First-principles data

Na2CdBi (space group Fm-3m); r2SCAN, from the optical spectrum; plasma frequency ωp of the free electrons: 5.01 eV
KTa2S4 (space group P2/m); r2SCAN+rVV10, from the optical spectrum; plasma frequency ωp of the free electrons: 3.65 eV